Simulation summary

1. Sr₂SiO₄ (Pnma): r²SCAN formation energy -3.24 eV per atom [expt.: formation enthalpy = -2270.5 kJ/mol (298 K)]
2. CuNb₃O₈ (P2₁/c): rVV10 formation energy -2.55 eV per atom
3. ScHf₃Pt₂ (Pmc2₁): r²SCAN formation energy -0.92 eV per atom
4. Mn₃C (Pnma): BEEF-vdW (remark: doubtful: it includes the strain energy of another functional's geometry) formation energy -0.09 eV per atom [expt.: formation enthalpy = -3.6 kcal/mol (298 K)]
5. Y₃Cu₂PdIn₃ (P6̄2m): HSE formation energy -0.66 eV per atom
6. CaCdCu₄ (F4̄3m): PET-MAD-S 1.6 (machine-learned potential) formation energy -0.14 eV per atom
7. NaSc(SeO₃)₂ (Pnma): r²SCAN formation energy -1.86 eV per atom
8. Zr4AlSn (I422): PET-OMat-S (machine-learned potential) formation energy -0.40 eV per atom
9. Zn₃Ga₃Al₂ (P1̄): r²SCAN formation energy 0.08 eV per atom
10. Ba₄CuAuAs₂ (P4/mmm): BEEF-vdW formation energy -0.87 eV per atom
11. FeF₃ (C2/m): r²SCAN+U+rVV10 formation energy -2.52 eV per atom [expt.: FeF3 (trigonal, R-3c): formation enthalpy = -1042 kJ/mol]
12. ScMgPt₂Ga₂ (P3̄m1): r²SCAN formation energy -0.93 eV per atom
13. IrPd₃As₈ (R3̄): r²SCAN formation energy -0.38 eV per atom
14. Hf₆NiSb₂ (P6̄2m): r²SCAN formation energy -0.56 eV per atom
15. TiNiCo₂ (P4/mmm): mBEEF (remark: doubtful) formation energy -0.39 eV per atom
16. ordered Sn₀.₈Ge₀.₂Se (I4): PET-OMat-S (machine-learned potential) formation energy -0.39 eV per atom